DFT results

Measurements on ZnO (zinc blende, F-43m) at ambient pressure find a band gap of 3.27 eV. With DFT (PBEsol), we obtain for B3 zinc(II) oxide (P = 5 GPa) a computed smallest direct gap of 0.658 eV.
With DFT (PBEsol), we obtain for β-strontium cyanamide a computed band gap of 3.16 eV.
Calculations on LiFeF4 (Pbcn) with r2SCAN+U yield a magnetic moment of 0.00 μB per atom.
As measured, Pt (Fm-3m) has a shear modulus of 62.2 GPa, a Young's modulus of 173 GPa (fcc), a C11 of 347 GPa (cubic, single crystal, 298 K) and a C12 of 250.7 GPa (single crystal, 300 K). With DFT (PBEsol), we obtain for fcc platinum a density of states within about 0.2 eV of the Fermi level of 1.756 states/eV per atom, a mean Fermi velocity of 4.396 10⁵ m/s, a shear modulus (Hill average) of 66.43 GPa, a Young's modulus (Hill average) of 185.3 GPa, an elastic constant C11 of 363.9 GPa and an elastic constant C12 of 257.3 GPa.
With DFT (r2SCAN), we obtain for Al2Ir2OsSi4 (C2/m, no. 12) (spin-unpolarized) a density of 9.45 g/cm³, a cohesive energy of 5.94 eV/atom and a states at Fermi level of 0.106 per eV per atom.
With r2SCAN+rVV10, we obtain for Ag2SnTe2 (P63/mmc, no. 194) an energy above competing phases of 39 meV/atom.
Calculations on BiGaO3 (Pcca) with DFT (r2SCAN) yield a computed band gap of 2.40 eV.
With DFT (r2SCAN), we obtain for rhombohedral sodium azide (P = 3 GPa) a volume of 12.9 Å³ per atom.